iron cobalt nickel sulfide FeCoNi$_4$S$_8$ (space group I$\bar{4}$m2, No. 119), neutral cobalt self-interstitial ($\mathrm{Co_{i}}$), relative to the pure elements, supercell of 28 atoms
functional: r²SCAN+rVV10
formation energy: 0.49 eV

copper manganese oxide Cu$_3$MnO$_6$ (space group Cmmm, No. 65)
functional: r²SCAN+U
volume: 9.9 Å³ per atom

W$_3$O$_6$(P$_2$O$_7$) (space group P$\bar{6}$2m, No. 189)
functional: r²SCAN+rVV10, from the Fermi surface
mean plasma frequency: 2.80 eV

Cu3Ru4O12 (space group Im-3)
functional: r2SCAN
net magnetic moment: 0.37 μB per atom

monoclinic AuAsO4 (space group C2/c), substitutional cerium impurity at the gold site, assuming phase equilibrium with the bulk decomposition products
functional: r²SCAN with HSE06 band edges
remark: further charges may be stable
formation energy with Fermi level in mid gap: 1.12 eV

intermetallic Co$_2$IrAl$_3$ (space group P4/mmm, No. 123)
functional: MACE-MPA-0 (machine-learned potential)
formation energy: -0.72 eV per atom

barium scandium indium selenide Ba$_2$ScInSe$_5$ (space group Cmc2$_1$, No. 36)
functional: r²SCAN+rVV10
energy above hull: 2 meV/atom
cohesive energy: 4.62 eV/atom
density: 5.33 g/cm³

barium platinum gallium silicide Ba$_2$Pt$_4$Ga$_3$Si (space group P$\bar{4}$m2, No. 115)
functional: r2SCAN
mean Bader basin volume (Ba): 23.6 Å³
mean Bader basin volume (Pt): 25.0 Å³
mean Bader basin volume (Ga): 14.8 Å³
mean Bader basin volume (Si): 15.2 Å³

PaFe2 (space group P63/mmc)
functional: r2SCAN
largest atomic moment: 2.52 μB
magnetisation: 0.88 T
size of the spin polarisation at Fermi level: 38 %
lead of parallel spins over the best other order: 16 meV per magnetic atom

yttrium platinum boride YPt$_2$B (space group P6$_2$22, No. 180), (10$\bar{1}$1) surface plane
functional: r2SCAN
work function: 3.11 eV

KBa2Al2F11 (space group I4/mmm)
functional: r2SCAN
volume: 15.5 Å³ per atom

strontium gold aluminum germanide Sr$_2$Au$_4$AlGe$_3$ (space group P$\bar{4}$m2, No. 115)
functional: r2SCAN
colour CIELAB (L*): 77
colour CIELAB (a*): 1
colour CIELAB (b*): 2
colour CIELAB (C*): 2

ordered Sn$_{0.25}$Ge$_{0.75}$O$_2$ (space group Immm, No. 71), 3d5/2 core orbital of germanium
functional: HSE06
binding energy from the valence band top: 28.81 eV

intermetallic Lu$_2$MgNi$_9$ (space group R3m, No. 160)
functional: r2SCAN
density: 9.46 g/cm³
energy above competing phases: -1 meV/atom
cohesive energy: 4.69 eV/atom
states at Fermi level: 0.68 per eV per atom

rhombohedral SrSn$_2$As$_2$ (0001)/hexagonal Ba$_4$Ta$_2$O$_9$ (0001) stack
functional: r²SCAN+rVV10
remark: this method failed a lab check: work of separation
work of separation: 0.20 J/m²

Y3Mg2AgAu3 (space group Amm2)
functional: r2SCAN
interband ε2 (3 eV): 6.7
interband ε2 (5 eV): 6.0

Sn$_{0.65}$In$_{0.29}$W$_{0.06}$O$_{1.92}$ glass
functional: r²SCAN+rVV10
remark: a learned potential made the glass; this method failed its lab check; its conductivities tend to be low
Allen-Feldman thermal conductivity (600 K): 0.894 W/(m K)

calcium monophosphide (space group P$\bar{6}$m2, No. 187)
functional: r2SCAN
energy above hull: 42 meV/atom
cohesive energy: 3.98 eV/atom
density: 2.43 g/cm³

Y4Mg3Pd (space group P4/mmm)
functional: r2SCAN
reflectance (450 nm): 49 %
reflectance (550 nm): 49 %
reflectance (633 nm): 52 %
reflectance (650 nm): 53 %

Ge$_{0.42}$Se$_{0.23}$S$_{0.35}$ glass
functional: r²SCAN+rVV10
remark: a learned potential made the glass; this method failed its lab check; its conductivities tend to be low
Allen-Feldman thermal conductivity at 300 K: 0.199 W/(m K)
thermal diffusivity at 300 K: 0.135 mm²/s

ferroelectric tin thiohypodiphosphate, hole transport
functional: r²SCAN + SOC
Seebeck coefficient at 300 K (doping 1e+18 per cm³): 641 μV/K
Seebeck coefficient at 300 K (doping 1e+19 per cm³): 443 μV/K
Seebeck coefficient at 300 K (doping 1e+20 per cm³): 249 μV/K
Seebeck coefficient at 300 K (doping 1e+21 per cm³): 87 μV/K

Ba$_7$Rh(BO$_3$)$_6$ (space group R$\bar{3}$, No. 148)
functional: r2SCAN
electron density of states mass: 10 m_e
effective density of conduction states at 300 K: 8.5e+20 per cm³
distance to the next conduction band of its spin: 2.31 eV
distance to the conduction bottom of the other spin: 2.08 eV
hole mass: 31 m_e
hole density of states mass: 8.1 m_e

Ba$_3$(BO$_3$)As (space group P6$_3$/mmc, No. 194)
functional: r2SCAN
Frohlich coupling (hole): 3.4
Frohlich coupling (electron): 3.0

SrCu2F8 (space group I422)
functional: r2SCAN
nearest neighbours (Cu–F): 1.75 Å
nearest neighbours (Sr–F): 2.50 Å

intermetallic Ca$_5$Ir$_2$Zn$_5$ (space group C2/m, No. 12)
functional: r2SCAN
states at Fermi level with spin-orbit coupling: 0.46 per eV per atom
cohesive energy with spin-orbit coupling: 2.86 eV/atom

La$_2$YTa$_2$NbO$_{12}$ (space group C2/c, No. 15)
functional: HSEsol
calculated band gap with spin-orbit coupling: 5.35 eV
density: 7.25 g/cm³
energy above competing phases: 17 meV/atom

intermetallic V$_2$RhNi (space group P4/mmm, No. 123)
functional: HSE06
density of states within about 0.2 eV of the Fermi level: 0.711 states/eV per atom
mean Fermi velocity: 4.859 10⁵ m/s

CdC$_4$N$_2$H$_4$Cl$_2$ (space group C2/m, No. 12)
functional: GW (G₀W₀@r²SCAN)
calculated least direct gap: 5.53 eV
quasiparticle weight at valence top: 0.79
quasiparticle weight at conduction bottom: 0.80
calculated band gap with spin-orbit coupling: 5.29 eV
calculated least direct gap with spin-orbit coupling: 5.53 eV

magnesium manganese gallium selenide MgMnGa$_4$Se$_8$ (space group P$\bar{4}$, No. 81), calculated at 300 K
functional: r²SCAN+rVV10
lattice thermal conductivity within one 100 nm grain (a): 2.8 W/(m K)
lattice thermal conductivity within one 100 nm grain (b): 2.8 W/(m K)
lattice thermal conductivity within one 100 nm grain (c): 3.8 W/(m K)

intermetallic Sc$_2$PdIn$_8$ (space group P4/mmm, No. 123)
functional: r2SCAN
states at the Fermi level: 0.38 per eV per atom

TaVSi$_2$As$_2$ (space group P4mm, No. 99), +3.6% biaxial strain parallel to (110)
functional: PBEsol+DMFT
largest lasting moment of a d shell in the paramagnet: 0.166 μB
largest instantaneous moment of a d shell: 1.829 μB
mass enhancement of the quasiparticles: 1.127

intermetallic Ba$_5$Pt$_2$Sn (space group I4/mcm, No. 140)
functional: HSE06
calculated band gap: 0.00 eV